Crystal; Space group; Case; Functional; Remark; Result
CoNi3Cu4; R3m; (11-20) surface, 6.2 Å film; r2SCAN+rVV10; doubtful: it includes the strain energy of another functional's geometry; surface energy 2.48 J/m2
HfZr2Ti2O10; R3m; at 10 GPa; HSE06 hybrid DFT; -; calculated smallest direct gap 3.420 eV
Ti2Ru5GeB2; P4/mbm; 99Ru Mössbauer spectrum; r2SCAN meta-GGA; -; mean isomer shift against Ru metal -0.24 mm/s
Ca4PtAu3; Pmm2; -; r2SCAN meta-GGA; -; "interband ε2 (3 eV) 9.3; interband ε2 (5 eV) 4.7"
Sr2Pd4GaSn3; P-4m2; -; r2SCAN meta-GGA; -; "plasma frequency 4.79 eV; rms Fermi velocity 6.25 ×10⁵ m/s; resistivity times mean free path 13.8 ×10⁻¹⁶ Ω m²; lowest plasma frequency 3.70 eV; highest plasma frequency 5.25 eV; resistivity times mean free path along best axis 11.1 ×10⁻¹⁶ Ω m²"
InNpBr4; C2/c; -; r2SCAN+rVV10; -; energy of formation -1.48 eV/atom
Gd2GeO5; P21/c; evaluated at temperature T = 600 K; r2SCAN meta-GGA; -; "lattice thermal conductivity 1.4 W/(m K); isotopically pure lattice thermal conductivity 1.4 W/(m K); lattice thermal conductivity in 100 nm grains 1.3 W/(m K); lattice thermal diffusivity 0.48 mm²/s; isochoric heat capacity 2.82 MJ/(m³ K); heat capacity weighted anharmonic linewidth percent of frequency 6.1"
Pu3Si2; P21/c; -; r2SCAN meta-GGA; -; calculated band gap 0.00 eV